crystal  symmetry  case  theory  result
InAl₂As₃  Cc, #9  Mg_Al, Wyck. 4a, frac. coords. 0.0 0.25 0.5  HSE06  (0/-1) acceptor level above the valence band 0.04 eV; (0/-1) acceptor level below the conduction band 1.99 eV
BaSr₇MnTi₇O₂₄  R3m, #160  -  r2SCAN  maximum local magnetic moment 2.45 Bohr magnetons; Js 0.00 T; energy by which FM order is favored over the best competing order -2 meV per magnetic atom
ZrIrPtNi  Pmmm  -  LDA  formation enthalpy -0.78 eV/atom
Cu₂PtS₄  Imma, #74  -  r2SCAN  number of electrons in occupied 3d states per Cu atom 9.5; centroid of the occupied Cu 3d PDOS (EF = 0) -2.78 eV; number of electrons in occupied 5d states per Pt atom 8.2; centroid of the occupied Pt 5d PDOS (EF = 0) -4.43 eV; number of electrons in occupied 3p states per S atom 4.6; centroid of the occupied S 3p PDOS (EF = 0) -3.78 eV